Simulation summary

tetragonal tetrachlorosilane (space group I4_1/amd)
functional: r²SCAN+rVV10
magnetization M: 0.00 μB per atom

cubic Na2NiCl6 (space group Fm-3m)
functional: r²SCAN+rVV10
magnetization M: 0.00 μB per atom

half-Heusler LuNiBi (space group F-43m)
functional: DFT-r2SCAN
magnetization M: 0.00 μB per atom

rhombohedral Na2Pd3In (space group R-3m)
functional: DFT-r2SCAN
magnetization M: 0.00 μB per atom

rhombohedral AgNbCl6 (space group R-3)
functional: r²SCAN+rVV10
magnetization M: 0.00 μB per atom

BiInTe3 (space group C2/m)
functional: r²SCAN+rVV10
magnetization M: 0.00 μB per atom

monoclinic Cd2CrVO6 (space group P2_1/c)
functional: r²SCAN+U
magnetization M: 0.00 μB per atom

LiClO2 (space group P42/ncm)
functional: r²SCAN+rVV10
magnetization M: 0.00 μB per atom

trigonal SrNi5 (space group P-3)
functional: DFT-r2SCAN
remark: the magnetic order is undecided
magnetization M: 0.00 μB per atom

LiSmSiO4 (space group I-4)
functional: DFT-r2SCAN
remark: 4f moments left out
magnetization M: 0.00 μB per atom

rhombohedral Li5BiS4 (space group R-3m)
functional: r²SCAN+D4
magnetization M: 0.00 μB per atom

rhombohedral LiSnBr3 (space group R-3c)
functional: r²SCAN+rVV10
magnetization M: 0.00 μB per atom